CaSiN2 (Pbca) | vdW-DF2 | conventional cell volume 812.8 Å³ | number of formula units Z 16 | volume per atom 12.70 Å³
FePtPdNi (I-4m2) | EAM (force field) | unit cell volume 102.9 Å³ | number of formula units Z 2 | volume per atom 12.86 Å³
LaSc2GaO6 (R3) | PBEsol | volume of the unit cell (hexagonal axes, Z = 3) 356.1 Å³ | volume per atom 11.87 Å³
KBa2Zn3F12 (R-3m) | r²SCAN | unit cell volume (hexagonal axes) 787.9 Å³ | number of formula units Z 3
Fe9Ga2Ge3Te8 (P-6m2) | r²SCAN | unit-cell volume (22 atoms) 491.0 Å³
La2YAu (P4mm) | r²SCAN | unit-cell volume (4 atoms) 123.0 Å³
C12H14N4O6Zn (P-1) | HSE06+D3(BJ) | conventional cell volume (37 atoms) 357.1 Å³
CaNi2In (Pmma) | r²SCAN | unit-cell volume 143.4 Å³ | number of atoms in the cell 8